Simulation summary

At the HSE06 + spin-orbit coupling level, Li4Ba3Sb4 in Immm shows a undoped Seebeck coefficient (c, 300 K) of 246 μV/K, a undoped Seebeck coefficient (c, 600 K) of 315 μV/K and a undoped Seebeck coefficient (c, 900 K) of 292 μV/K.
At the HSE06 + spin-orbit coupling level, Sr2ZnP2 in Cmc2_1 shows a undoped conductivity over relaxation time (a, 900 K) of 0.00083 ×10¹⁸ per Ω m s, a undoped conductivity over relaxation time (b, 900 K) of 0.00015 ×10¹⁸ per Ω m s and a undoped conductivity over relaxation time (c, 900 K) of 0.00028 ×10¹⁸ per Ω m s.
According to r²SCAN, NaSrZrSbO6 in F-43m has a formation energy of -2.69 eV per atom.
At the HSE06 + spin-orbit coupling level, ordered Ga0.25Al0.75Sb in P-43m shows a undoped Seebeck coefficient with scattering by density of states (600 K) of -718 μV/K and a undoped Seebeck coefficient with scattering by density of states (900 K) of -475 μV/K.